DFT results

With r2SCAN meta-GGA, we obtain for tetragonal HfTiCu₄Al₂ [P4/mmm] a formation energy of -0.34 eV/atom. Calculations on orthorhombic FrHPo [Amm2] with r2SCAN+rVV10 yield a formation energy of -0.58 eV/atom. With revTPSS, we obtain for monoclinic In₈Ge₇O₂₄(CO₄) [Cm] a formation energy of -1.57 eV/atom. Calculations on BaPdZnGa [R3m] with r2SCAN+SOC yield a formation energy of -0.54 eV/atom. Calculations on rhombohedral In₂C₃N₆ [R-3c] with DFT (PBEsol) yield a formation energy of 0.02 eV/atom. With r2SCAN meta-GGA, we obtain for monoclinic Ta₃Si₄Ge₂ [C2] a formation energy of -0.34 eV/atom. Calculations on a random substitutional alloy of V₀.₂₅Lu₀.₇₅B₂ [P6/mmm] with r2SCAN meta-GGA yield a formation energy of -0.73 eV/atom. With r2SCAN meta-GGA, we obtain for Sc2Mn2Ga2C [C2/m] a formation energy of -0.53 eV/atom. Calculations on rutile platinum dioxide [P4₂/mnm] with r2SCAN meta-GGA yield a formation energy of -0.59 eV/atom. When PtO2 (phase not stated) is measured, the formation enthalpy is -134 kJ/mol, or -0.464 eV/atom (298 K). Calculations on alpha-Na2B4O7 [P-1] with HSE06+D3 yield a formation energy of -2.48 eV/atom. Experiment gives Na2B4O7 (P-1) a formation enthalpy of -786.6 kcal/mol, or -2.624 eV/atom (298 K, crystalline). Calculations on tetragonal Na₄AgCl₅ [I4/m] with r2SCAN+rVV10 yield a formation energy of -1.85 eV/atom. Calculations on tetragonal CuFeS₂ (copper iron sulfide) [I-42d] with r2SCAN+rVV10 yield a formation energy of -0.53 eV/atom. Experiment gives it a formation enthalpy of -190.4 kJ/mol (tetragonal, 298 K). Calculations on triclinic Al₅BiP₄ [P1] (spin-restricted) with r2SCAN+rVV10 yield a formation energy of -0.52 eV/atom. Calculations on Al7InP8 [P-3m1] with HSE06 hybrid DFT (remark: doubtful: it includes the strain energy of another functional's geometry) yield a formation energy of -0.33 eV/atom. Calculations on triclinic Rb₇TlGe₇SiTe₁₂ [P1] with r2SCAN+rVV10 yield a formation energy of -0.50 eV/atom. With r2SCAN+rVV10, we obtain for trigonal La₂GaSiBr₂ [P3m1] a formation energy of -1.50 eV/atom.